{"compound": "AlTi₂SiGe", "space_group": "Imm2", "method": "PBEsol", "ΔHf [eV/atom]": -0.55}
{"compound": "Cu₂SrLi₂As₂", "space_group": "R3̄m", "method": "r2SCAN", "Cu-site field-gradient asymmetry parameter": 0.00, "abs(CQ) for Cu [MHz]": 47.4, "frequency of the uppermost Cu NQR line [MHz]": 23.7, "principal component of the electric field gradient at the arsenic site [×10²¹ V/m²]": -3.25, "As-site field-gradient asymmetry parameter": 0.00, "abs(CQ) for As [MHz]": 24.5}
{"compound": "SnZn₂Sb₂", "space_group": "I4cm", "system": "119Sn Mössbauer effect", "method": "r2SCAN+rVV10", "isomer shift at Sn nuclei (CaSnO₃ or SnO₂ standard) [mm/s]": 3.00, "Mössbauer quadrupole splitting of tin [mm/s]": 0.50, "principal component of the electric field gradient at the tin site [×10²¹ V/m²]": -5.98, "Sn-site field-gradient asymmetry parameter": 0.00}
{"compound": "K4MnSc3Te8", "space_group": "R-3m", "method": "r2SCAN+rVV10", "magnetic moment [μB/atom]": 0.25}